DFT results

When orthorhombic Li3(NH2)2Br (Immm, orthorhombic) is calculated with HSE06+D3, the formation energy is -0.77 eV per atom.
When tetragonal Ba4Bi2O (I4mm, tetragonal) is calculated with PBE, the formation energy is -1.47 eV per atom.
In experiments on V2O5 (orthorhombic, Pmmn), the formation enthalpy is -1551 kJ/mol, or -2.296 eV/atom (298 K). We ran PBEsol on orthorhombic V2O5 (Fdd2, orthorhombic) and found that its formation energy is -2.29 eV per atom.
When tetragonal ThIr2B2 (I4/mmm, tetragonal) is calculated with r2SCAN, the density is 14.18 g/cm³, the energy above competing phases is 67 meV/atom, the cohesive energy is 7.26 eV/atom and the states at Fermi level is 0.31 per eV per atom.